| crystal | symmetry | theory | result |
|---|---|---|---|
| simple cubic Bi | Pm-3m | PET-MAD-S 1.6 (machine-learned potential) | volume of the conventional unit cell 34.49 Å³; number of atoms in the cell 1 |
| TiNb2Mo3 | Cmmm | HSE06 | unit cell volume (Z = 2) 193.7 Å³ |
| La₂MnGaO₆ | I4/mmm, No. 139 | r2SCAN | unit-cell volume (20 atoms) 236.4 Å³ |
| TmCuAgIn | F4̄3m, No. 216 | r2SCAN | volume of the conventional unit cell (Z = 4) 302.2 Å³ |
| InAl₂ | Cmcm, No. 63 | PBE | conventional cell volume (12 atoms) 251.1 Å³; volume per atom 20.93 Å³ |
| BaIn2Ga2 | I4/mmm | LDA | unit cell volume 241.6 Å³; number of formula units Z 2; volume per atom 24.16 Å³ |
| HfSc3Zn2Al6 | R3m | vdW-DF3-opt1 | volume of the conventional unit cell (hexagonal axes) 613.5 Å³; number of formula units Z 3; volume per atom 17.04 Å³ |
| trigonal PtBi₂ | P31m, No. 157 | r2SCAN+D4 | volume of the unit cell (9 atoms) 235.5 Å³ |